optB88-vdW run on CdCl2-type CoCl2 (R-3m) finished: K0 = 30 GPa; vs measured: bulk modulus 22.9 GPa
DFT-r2SCAN run on orthorhombic Fe2PdPt3 (Fddd) finished: K0 = 219 GPa